Computed values

1. MnTiO3 in R3c: r2SCAN+U frequency of the lowest-lying optic mode at the zone centre 160 cm⁻¹